Calculations on K$_{2}$NaP in F$\bar{4}$3m (temperature: 600, doping: 21) with r2SCAN yield a maximum n-type power factor along the best axis at 600 K (τ = 10 fs) of 4.8 μW/(cm K²), a hole conductivity effective mass at p = 10²¹ cm⁻³ and 600 K of 3.63 m_e, a hole complexity factor at 600 K and p = 10²¹ cm⁻³ of 2.9 and a p-type PF_max (best axis, 600 K, τ = 10 fs) of 48.8 μW/(cm K²).